Crystal	Space group	System	Theory	Remark	Result
BN	No. 187	(0001) in-plane biaxial strain of +3%	GFN1-xTB (tight binding)	-	ΔE vs. the undeformed cell 51.20 meV atom⁻¹; average in-plane stress (σ_xx + σ_yy)/2 (tensile > 0) 27.64 GPa
TiAl	No. 129	+1% [110] uniaxial strain	GGA-PBEsol	doubtful	ΔE vs. the undeformed cell 0.396 meV atom⁻¹
B2 ScAg	No. 221	+3% [001] uniaxial strain	PET-OMAD-S (machine-learned potential)	-	ΔE vs. the undeformed cell 2.287 meV atom⁻¹; uniaxial tensile stress (negative in compression) 1.249 GPa
ScAlO3	R3c	-3.6% uniaxial strain along [0001]	SevenNet-l3i5+D3(BJ) (machine-learned potential)	-	ΔE vs. the undeformed cell 8.124 meV atom⁻¹; uniaxial tensile stress (negative in compression) -7.144 GPa
zinc-blende GaP	No. 216	(001) in-plane biaxial strain of -2.4%	GFN1-xTB (tight binding)	-	ΔE vs. the undeformed cell 9.146 meV atom⁻¹; average in-plane stress (σ_xx + σ_yy)/2 (tensile > 0) -2.805 GPa
GaBAs2	No. 115	-3.6% axial strain along [110] at fixed cross-section	GGA-PBEsol	-	ΔE vs. the undeformed cell 12.46 meV atom⁻¹; uniaxial tensile stress (negative in compression) -5.919 GPa
Ga6SbAs5	No. 156	(11-20) in-plane biaxial strain of +4.5%	GFN1-xTB (tight binding)	-	ΔE vs. the undeformed cell 32.85 meV atom⁻¹; average in-plane stress (σ_xx + σ_yy)/2 (tensile > 0) 4.511 GPa
zinc-blende GaAs	F-43m	+1.2% uniaxial strain along [110]	rSCAN	-	ΔE vs. the undeformed cell 1.221 meV atom⁻¹; uniaxial tensile stress (negative in compression) 1.429 GPa
wurtzite InP	No. 186	+2% axial strain along [0001] at fixed cross-section	GFN1-xTB (tight binding)	-	ΔE vs. the undeformed cell 3.964 meV atom⁻¹; uniaxial tensile stress (negative in compression) 2.391 GPa
galena (PbS)	-	(111)-plane biaxial strain: +3%, cell clamped out of plane	WC	-	ΔE vs. the undeformed cell 18.52 meV atom⁻¹; average in-plane stress (σ_xx + σ_yy)/2 (tensile > 0) 3.578 GPa
Au3PdSn4	P2/m	-1% uniaxial strain along [100]	PET-OMat-S (machine-learned potential)	-	ΔE vs. the undeformed cell 0.682 meV atom⁻¹; uniaxial tensile stress (negative in compression) -0.969 GPa
Ga2AlAs2Sb	I-4m2	+1% biaxial strain in the (001) plane	PET-MAD-S 1.6 (machine-learned potential)	-	ΔE vs. the undeformed cell 1.516 meV atom⁻¹; average in-plane stress (σ_xx + σ_yy)/2 (tensile > 0) 0.970 GPa